According to GGA-PBEsol, W2PtPd3 (Pmm2) has a minimum optical phonon frequency ω_min at the Γ point (imaginary modes negative) of 79.61 1/cm, an electron-phonon coupling constant λ of 0.380 and a 300 K electron mean free path of 6.403 nm.
At the PET-OMat-S (machine-learned potential) level, Zn3Al (Imm2, No. 44) shows a minimum optical phonon frequency ω_min at the Γ point (imaginary modes negative) of 55.53 1/cm.
According to PET-OMAD-S (machine-learned potential), CsK2InCl4 (P2/m) (on the lattice of RbK2InCl4) has a minimum optical phonon frequency ω_min at the Γ point (imaginary modes negative) of 28.75 1/cm.
According to r²SCAN, Ni3Sn (P63/mmc, No. 194) (+1.6% isotropic strain within the (10-10) plane) has a minimum optical phonon frequency ω_min at the Γ point (imaginary modes negative) of 99.88 1/cm.
At the vdW-DF2 level, Ga2TeSe (P-6m2) (+1.2% uniaxial strain along [11-20]) shows a minimum optical phonon frequency ω_min at the Γ point (imaginary modes negative) of 10.57 1/cm.
At the MACE-MPA-0 (machine-learned potential) level, Mn3AuN (Pm-3m) (remark: not the ground state) shows a minimum optical phonon frequency ω_min at the Γ point (imaginary modes negative) of 127.4 1/cm.
At the PET-OMAD-S (machine-learned potential) level, LaPtAuGa2 (P4/nmm, No. 129) shows a minimum optical phonon frequency ω_min at the Γ point (imaginary modes negative) of 41.06 1/cm.
At the r²SCAN level, hcp cobalt metal (remark: doubtful: the result may have an error that comes from the set-up or the analysis) shows a minimum optical phonon frequency ω_min at the Γ point (imaginary modes negative) of -279.1 1/cm.
At the PET-OMAD-S (machine-learned potential) level, γ-MoC (P-6m2) shows a minimum optical phonon frequency ω_min at the Γ point (imaginary modes negative) of 578.5 1/cm.
At the rigid-ion Morse (force field) level, burnt lime (P63/mmc, No. 194) shows a minimum optical phonon frequency ω_min at the Γ point (imaginary modes negative) of 197.4 1/cm.
At the HSE level, Cu2InAlSe3S (P1, No. 1) shows a minimum optical phonon frequency ω_min at the Γ point (imaginary modes negative) of 61.73 1/cm.
According to HSE, Y3AsTe2 (P-3m1) (+0.75% biaxial strain in the (0001) plane) has a minimum optical phonon frequency ω_min at the Γ point (imaginary modes negative) of 82.87 1/cm.